{"compound": "tetragonal SrIr2GeSi", "space_group": "P4/nmm, No. 129", "method": "r²SCAN", "reflectance (450 nm) [%]": 48, "reflectance (550 nm) [%]": 50, "reflectance (633 nm) [%]": 60, "reflectance (650 nm) [%]": 61}
{"compound": "triclinic C12H9ClN2S", "space_group": "P-1, No. 2", "method": "r2SCAN+rVV10", "field gradient Vzz (S) [×10²¹ V/m²]": 19.0, "field gradient's asymmetry (S)": 0.92, "quadrupole coupling size (S) [MHz]": 31.9, "highest NQR line (S) [MHz]": 18.1, "field gradient Vzz (Cl) [×10²¹ V/m²]": 34.3, "field gradient's asymmetry (Cl)": 0.10}
{"compound": "monoclinic SnW2O8", "space_group": "P2/c, No. 13", "method": "r²SCAN", "mean on site force constant (Sn) [N/m]": 370, "mean on site force constant (W) [N/m]": 811, "mean on site force constant (O) [N/m]": 282}
{"compound": "monoclinic BaWTeO5F2", "space_group": "P21/c, No. 14", "system": "F vacancy, site multiplicity 4, Wyckoff letter e, coordinates 0.42 0.03 0.6", "method": "HSE", "remark": "further charges may be stable", "transition level above valence band (+1/0) [eV]": 3.82, "transition level below conduction band (+1/0) [eV]": 0.72}
{"compound": "orthorhombic ZrSn2O6", "space_group": "Cmmm, No. 65", "method": "GGA-PBEsol", "formation energy [eV/atom]": -2.30}
{"compound": "FeB-type MnB", "space_group": "Pnma", "method": "PET-OMat-S (machine-learned potential)", "lowest optical phonon at the zone centre (negative if imaginary) [cm⁻¹]": 227.8}
{"compound": "beta-iron(II) molybdate", "space_group": "C2/m, No. 12", "method": "r2SCAN+U", "mean Bader charge (Fe) [e]": 1.58, "mean Bader charge (Mo) [e]": 2.78, "mean Bader charge (O) [e]": -1.09}
{"compound": "tetragonal Sc5Mg2Pd2Au", "space_group": "P4/mbm, No. 127", "method": "r²SCAN", "field gradient Vzz (Mg) [×10²¹ V/m²]": -0.50, "field gradient's asymmetry (Mg)": 0.69, "quadrupole coupling size (Mg) [MHz]": 2.40, "highest NQR line (Mg) [MHz]": 0.669, "field gradient Vzz (Pd) [×10²¹ V/m²]": 10.1, "field gradient's asymmetry (Pd)": 0.76}
{"compound": "orthorhombic Mg6Au5", "space_group": "Immm, No. 71", "method": "r²SCAN", "elastic constant (C44) [GPa]": 38.4, "elastic constant (C55) [GPa]": 19.1, "elastic constant (C66) [GPa]": 42.7}
{"compound": "BaAu2SnTe4", "space_group": "I222", "method": "r2SCAN+rVV10", "energy above hull [meV/atom]": 37, "cohesive energy [eV/atom]": 3.53, "density [g/cm³]": 7.04, "formation energy with spin-orbit coupling [eV/atom]": -0.591}
{"compound": "orthorhombic YI2F", "space_group": "Immm, No. 71", "method": "r2SCAN+rVV10", "mean Bader basin volume (Y) [Å³]": 14.7, "mean Bader basin volume (I) [Å³]": 51.4, "mean Bader basin volume (F) [Å³]": 17.5}
{"compound": "amorphous Si74Ge16Sr10 oxide", "method": "r²SCAN", "remark": "a learned potential made the glass", "static dielectric constant": 5.340}